First-principles data

Q: What does a learned potential, quasi-harmonic to first order, at constant pressure, without any electrons' part, on a structure that the potential relaxed and DFT didn't give for yttrium hafnium zirconium nitride (YHfZr<sub>2</sub>N<sub>4</sub>) (R3m, #160)?
A: The constant-pressure heat capacity at room temperature from a machine-learning potential is 159.2 J/(mol K).

Q: What does PBEsol+DMFT give for intermetallic CoNi<sub>2</sub>Pd (P4/mmm, #123) (-2% biaxial strain in the (001) plane)?
A: The Sommerfeld parameter γ is 96.76 mJ/(mol K²).

Task: estimate the r2SCAN+rVV10 result for IMnTe (Pmmn, #59).
Answer: energy above the ground-state hull 88 meV/atom, E<sub>coh</sub> 3.00 eV/atom, density of states at the Fermi level 0.50 per eV per atom, unrenormalised electronic heat capacity coefficient 3.54 mJ/(mol K²), ρ<sub>calc</sub> 5.72 g/cc and formation energy per atom including spin-orbit coupling -0.517 eV/atom

Q: What does r²SCAN give for intermetallic Nb<sub>6</sub>Rh<sub>5</sub>Ir (Immm, #71)?
A: The energy above the ground-state hull is 29 meV/atom, the E<sub>coh</sub> is 6.55 eV/atom, the density of states at the Fermi level is 0.79 per eV per atom, the unrenormalised electronic heat capacity coefficient is 22.3 mJ/(mol K²), the ρ<sub>calc</sub> is 11.17 g/cc and the formation energy per atom including spin-orbit coupling is -0.477 eV/atom.

Q: What does PBEsol+DMFT give for intermetallic MgNbCu<sub>4</sub> (F-43m, #216)?
A: The Sommerfeld parameter γ is 15.216 mJ/(mol K²).

Task: estimate the r²SCAN result for Ba6Pt2Zn (P-31m).
Answer: energy above the ground-state hull 36 meV/atom, E<sub>coh</sub> 3.29 eV/atom, density of states at the Fermi level 0.46 per eV per atom, unrenormalised electronic heat capacity coefficient 9.81 mJ/(mol K²), ρ<sub>calc</sub> 5.04 g/cc and formation energy per atom including spin-orbit coupling -0.479 eV/atom

Q: What does r²SCAN give for non-crystalline Ta-Zr-N (26 at.% Zr and 13 at.% N, balance Ta) (remark: a learned potential made the glass; some cells are partly ordered)?
A: The S<sub>vib</sub> at room temperature is 4.29 k_B per atom and the zero-point energy (ZPE) is 33.2 meV/atom.

Q: What does r²SCAN give for CaAg2Ga5 (Immm)?
A: The energy above the ground-state hull is 90 meV/atom, the E<sub>coh</sub> is 2.93 eV/atom, the density of states at the Fermi level is 0.25 per eV per atom, the unrenormalised electronic heat capacity coefficient is 4.64 mJ/(mol K²) and the ρ<sub>calc</sub> is 6.48 g/cc.

Task: estimate the r²SCAN result for zirconium telluride (Zr<sub>3</sub>Te) (Pm-3n, #223).
Answer: lowest zone-centre optic mode frequency (negative when imaginary) 91.37 1/cm, mean linear expansion coefficient α at room temperature 12.17 ×10⁻⁶ K⁻¹, Grüneisen γ(300 K) 2.016, heat capacity at room temperature under constant pressure 102.28 J/(mol K) and absolute entropy at 298.15 K 163.20 J/(mol K)

Task: estimate the r²SCAN result for copper vanadium oxide (CuV<sub>3</sub>O<sub>8</sub>) (P-1, #2).
Answer: vib. entropy (50 K) 13 J/(mol K), vib. entropy (100 K) 50 J/(mol K), vib. entropy (200 K) 142 J/(mol K), vib. entropy (298 K) 220 J/(mol K), vib. entropy (600 K) 394 J/(mol K) and vib. entropy (1000 K) 538 J/(mol K)

Task: estimate the r2SCAN+rVV10 result for calcium gallium antimonide (CaGa<sub>2</sub>Sb<sub>2</sub>) (P6<sub>3</sub>/mmc, #194).
Answer: energy above the ground-state hull 13 meV/atom, E<sub>coh</sub> 3.32 eV/atom, density of states at the Fermi level 0.03 per eV per atom, unrenormalised electronic heat capacity coefficient 0.40 mJ/(mol K²), ρ<sub>calc</sub> 5.11 g/cc and formation energy per atom including spin-orbit coupling -0.543 eV/atom

Task: estimate the r²SCAN result for BF<sub>3</sub>OSr (P2<sub>1</sub>/c, #14).
Answer: vib. entropy (50 K) 9.6 J/(mol K), vib. entropy (100 K) 34.8 J/(mol K), vib. entropy (200 K) 82.8 J/(mol K), vib. entropy (298 K) 121.2 J/(mol K), vib. entropy (600 K) 205.2 J/(mol K) and vib. entropy (1000 K) 275.4 J/(mol K)

Task: estimate the r²SCAN result for intermetallic ZrTi<sub>4</sub>Ir (C2/m, #12).
Answer: energy above the ground-state hull 59 meV/atom, E<sub>coh</sub> 5.64 eV/atom, density of states at the Fermi level 0.89 per eV per atom, unrenormalised electronic heat capacity coefficient 12.60 mJ/(mol K²), ρ<sub>calc</sub> 7.60 g/cc and formation energy per atom including spin-orbit coupling -0.383 eV/atom

Task: estimate the r2SCAN+U result for ordered Hf<sub>0.5</sub>Ti<sub>0.5</sub>F<sub>3</sub> (R-3m, #166).
Answer: isochoric molar heat capacity at 50 K 23.6 J/(mol K), isochoric molar heat capacity at 100 K 48.4 J/(mol K), isochoric molar heat capacity at 200 K 73.6 J/(mol K), isochoric molar heat capacity at 298 K 84.8 J/(mol K), isochoric molar heat capacity at 600 K 95.2 J/(mol K) and isochoric molar heat capacity at 1000 K 98.0 J/(mol K)

Task: estimate the PBEsol+DMFT result for BaGePRh<sub>2</sub> (Fmm2, #42).
Answer: Sommerfeld parameter γ 5.265 mJ/(mol K²)

Q: What does r²SCAN give for intermetallic HfFe<sub>4</sub>Al<sub>8</sub> (I4/mmm, #139)?
A: The energy above the ground-state hull is 0.0 meV/atom, the E<sub>coh</sub> is 4.49 eV/atom, the density of states at the Fermi level is 0.41 per eV per atom, the unrenormalised electronic heat capacity coefficient is 12.6 mJ/(mol K²), the ρ<sub>calc</sub> is 5.64 g/cc and the formation energy per atom including spin-orbit coupling is -0.354 eV/atom.

Task: estimate the r2SCAN+rVV10 result for Ag<sub>3</sub>NbSe<sub>2</sub>Te<sub>2</sub> (Cmm2, #35).
Answer: isochoric molar heat capacity at 50 K 87.2 J/(mol K), isochoric molar heat capacity at 100 K 147.2 J/(mol K), isochoric molar heat capacity at 200 K 182.4 J/(mol K), isochoric molar heat capacity at 298 K 191.2 J/(mol K), isochoric molar heat capacity at 600 K 197.6 J/(mol K) and isochoric molar heat capacity at 1000 K 198.4 J/(mol K)

Task: estimate the r2SCAN+rVV10 result for Tl2TeBr (Cmcm).
Answer: energy above the ground-state hull 53 meV/atom, E<sub>coh</sub> 2.74 eV/atom, density of states at the Fermi level 0.08 per eV per atom, unrenormalised electronic heat capacity coefficient 0.76 mJ/(mol K²), ρ<sub>calc</sub> 7.78 g/cc and formation energy per atom including spin-orbit coupling -0.494 eV/atom

Q: What does r2SCAN+rVV10 give for MnAsS4 (C2/m)?
A: The energy above the ground-state hull is 52 meV/atom, the E<sub>coh</sub> is 3.56 eV/atom, the density of states at the Fermi level is 0.15 per eV per atom, the unrenormalised electronic heat capacity coefficient is 2.10 mJ/(mol K²) and the ρ<sub>calc</sub> is 3.71 g/cc.

Task: estimate the r²SCAN result for barium zinc silicide (BaZnSi) (C2/m, #12).
Answer: energy above the ground-state hull 111 meV/atom, E<sub>coh</sub> 3.08 eV/atom, density of states at the Fermi level 0.11 per eV per atom, unrenormalised electronic heat capacity coefficient 0.78 mJ/(mol K²) and ρ<sub>calc</sub> 5.24 g/cc

Task: estimate the PBEsol+DMFT result for intermetallic Sc<sub>2</sub>CoIn<sub>8</sub> (P4/mmm, #123).
Answer: Sommerfeld parameter γ 14.05 mJ/(mol K²)

Task: estimate the r²SCAN result for cerium platinum boride (CePt<sub>2</sub>B) (P6<sub>2</sub>22, #180).
Answer: energy above the ground-state hull 0.0 meV/atom, E<sub>coh</sub> 6.37 eV/atom, density of states at the Fermi level 0.36 per eV per atom, unrenormalised electronic heat capacity coefficient 3.36 mJ/(mol K²) and ρ<sub>calc</sub> 12.99 g/cc

Q: What does r²SCAN give for intermetallic La<sub>6</sub>FeRh<sub>2</sub> (P2<sub>1</sub>/c, #14)?
A: The energy above the ground-state hull is 136 meV/atom, the E<sub>coh</sub> is 4.64 eV/atom, the density of states at the Fermi level is 0.82 per eV per atom, the unrenormalised electronic heat capacity coefficient is 17.46 mJ/(mol K²) and the ρ<sub>calc</sub> is 6.85 g/cc.

Q: What does PBEsol+DMFT give for lanthanum copper oxide (La<sub>2</sub>Cu<sub>2</sub>O<sub>5</sub>) (C2/m, #12) (remark: doubtful: the run may have ended in a false, metastable or unconverged electronic or spin state)?
A: The Sommerfeld parameter γ is 18.684 mJ/(mol K²).